DFT results

Calculations on TiNi15Sn4 (P4/mmm, tetragonal) with DFT-r2SCAN yield a density of states at the Fermi level with spin-orbit coupling of 0.47 per eV per atom.
Calculations on Nb5Mo4Ir (P4/mmm, tetragonal) with DFT-r2SCAN yield a density of states at the Fermi level with spin-orbit coupling of 0.54 per eV per atom.
Calculations on CaIn3Bi2 (C2/c, monoclinic) with r2SCAN+rVV10 yield a density of states at the Fermi level with spin-orbit coupling of 0.35 per eV per atom.
Calculations on Ag5Au4Ga (P-1, triclinic) with DFT-r2SCAN yield a density of states at the Fermi level with spin-orbit coupling of 0.27 per eV per atom.
Calculations on TaMo5 (Cmmm) with DFT-r2SCAN yield a density of states at the Fermi level with spin-orbit coupling of 0.46 per eV per atom.
With DFT-r2SCAN, we obtain for La2PtCuAu (P2_1/m, monoclinic) a density of states at the Fermi level with spin-orbit coupling of 0.62 per eV per atom.
With DFT-r2SCAN, we obtain for La6CoIr2Pd (R3) a density of states at the Fermi level with spin-orbit coupling of 0.68 per eV per atom.
Calculations on AgNi5Te8 (F-43m, cubic) with DFT-r2SCAN yield a density of states at the Fermi level with spin-orbit coupling of 0.64 per eV per atom.
Calculations on MgIr4B3 (Pmmm, orthorhombic) with DFT-r2SCAN yield a density of states at the Fermi level with spin-orbit coupling of 0.28 per eV per atom and a cohesive energy including spin-orbit coupling of 6.10 eV atom⁻¹.
Calculations on Y2VPt3Ge4 (P-4m2) with DFT-r2SCAN yield a density of states at the Fermi level with spin-orbit coupling of 0.30 per eV per atom.
With DFT-r2SCAN, we obtain for BaAu2GaGe (I-4m2, tetragonal) a density of states at the Fermi level with spin-orbit coupling of 0.44 per eV per atom.
Calculations on Ca2Ge2Sb (P4/mbm, tetragonal) with r2SCAN+rVV10 yield a density of states at the Fermi level with spin-orbit coupling of 0.22 per eV per atom.
With DFT-r2SCAN, we obtain for Ca2Ag5Au4 (Fmmm, orthorhombic) a density of states at the Fermi level with spin-orbit coupling of 0.30 per eV per atom.
Calculations on Mg4PtSn (C2/c) with DFT-r2SCAN yield a density of states at the Fermi level with spin-orbit coupling of 0.33 per eV per atom.
Calculations on Ca2PaRh2 (C2/c) with DFT-r2SCAN yield a density of states at the Fermi level with spin-orbit coupling of 0.68 per eV per atom.
Calculations on Ba2Pd2Bi (Immm) with r2SCAN+rVV10 yield a density of states at the Fermi level with spin-orbit coupling of 0.47 per eV per atom.
With DFT-r2SCAN, we obtain for ScHfPd6 (P4/mmm) a density of states at the Fermi level with spin-orbit coupling of 0.25 per eV per atom.
Calculations on NbPtBe (Pnma, orthorhombic) with DFT-r2SCAN yield a density of states at the Fermi level with spin-orbit coupling of 0.61 per eV per atom and a cohesive energy including spin-orbit coupling of 5.77 eV atom⁻¹.
Calculations on Ta14Al (P4_2/mnm, tetragonal) with DFT-r2SCAN yield a density of states at the Fermi level with spin-orbit coupling of 0.72 per eV per atom and a cohesive energy including spin-orbit coupling of 7.30 eV atom⁻¹.
Calculations on RbCaPu2Cl8 (P2/m, monoclinic) with r2SCAN+rVV10 yield a density of states at the Fermi level with spin-orbit coupling of 0.71 per eV per atom.
Calculations on La2PaN4 (Pbam, orthorhombic) with DFT-r2SCAN yield a density of states at the Fermi level with spin-orbit coupling of 0.24 per eV per atom.
Calculations on Pb2CdPtO6 (Cmmm) with DFT-r2SCAN yield a density of states at the Fermi level with spin-orbit coupling of 0.14 per eV per atom.
With DFT-r2SCAN, we obtain for LaPd12Bi3 (P4/mmm, tetragonal) a density of states at the Fermi level with spin-orbit coupling of 0.47 per eV per atom.
With r2SCAN+rVV10, we obtain for LaSn2Bi2 (Cmcm) a density of states at the Fermi level with spin-orbit coupling of 0.56 per eV per atom.